Computed values

Compound  Symmetry  Method  Bulk modulus [GPa]
AsBaPRu₂  No. 107  r²SCAN  91
Se2Cl  C2/m  rev-vdW-DF2  23